| Compound | Symmetry | System | Theory | Remark | Result |
|---|---|---|---|---|---|
| rhombohedral Al3Dy | R-3m | - | r²SCAN | - | absorption of a small sphere in water (400 to 700 nm) 10 μm²/μm³; absorption of a small sphere in water (700 to 1350 nm) 4.2 μm²/μm³ |
| orthorhombic MgCu2Se2 | Pnnm | - | r²SCAN | - | elastic constant (C44) 26.8 GPa; elastic constant (C55) 22.1 GPa; elastic constant (C66) 35.2 GPa |
| trigonal Zn2Ni2Ge | P-3m1 | - | GGA-PBEsol | - | bulk modulus 141 GPa |
| Cu2HfIn | P63/mmc | - | r²SCAN | - | colour CIELAB (L*) 78; colour CIELAB (a*) -3; colour CIELAB (b*) 7; colour CIELAB (C*) 7 |
| orthorhombic GaLaBa2S5 | Pbcm | - | r²SCAN | - | density 4.57 g/cm³; cohesive energy 4.92 eV/atom |
| HfZr3C2 | P-3m1 | - | r²SCAN | - | density 7.69 g/cm³; energy above competing phases 53 meV/atom; cohesive energy 7.14 eV/atom; states at Fermi level 0.55 per eV per atom |
| trigonal LaSiBr | P-3m1 | - | r2SCAN+rVV10 | - | volume 27.5 Å³ per atom |
| tetragonal Be2PAt | I-42d | - | r²SCAN | - | formation energy -0.34 eV per atom |
| monoclinic W2InAgO8 | P2/c | mobile holes (h⁺) | r2SCAN with spin–orbit coupling | The holes are so heavy that they may hop rather than move in bands, which the calculation assumes | Seebeck coefficient at 900 K (doping 1e+18 per cm³) 864 μV/K; Seebeck coefficient at 900 K (doping 1e+19 per cm³) 666 μV/K; Seebeck coefficient at 900 K (doping 1e+20 per cm³) 467 μV/K; Seebeck coefficient at 900 K (doping 1e+21 per cm³) 268 μV/K |
| BaZn3(BO3)2F2 | P-3 | - | r²SCAN | - | distance to the next valence band 0.00 eV |
| a-In0.95Sn0.05O1.52 | - | - | r2SCAN+rVV10 | a learned potential made the glass | Cahill-Pohl minimum thermal conductivity at 300 K 0.89 W/(m K); Cahill-Pohl minimum thermal conductivity at high temperature 0.99 W/(m K); longitudinal speed of sound 4.98 km/s; transverse speed of sound 2.50 km/s |
| orthorhombic Al2Fe3Si4 | Cmcm | electron transport | r2SCAN with spin–orbit coupling | The undoped crystal's own electrons and holes change the coefficient by 10 μV/K or more up to 10²¹ per cm³ at 300 K, up to 10²¹ at 600 K and up to 10²¹ at 900 K, and the second set's often at heavier doping and lower temperature too. Those values, of which some even have their sign reversed, hang on the overlap, and on giving electrons and holes the same relaxation time | highest power factor over relaxation time (300 K) 0.0029 ×10¹⁰ W/(m K² s) |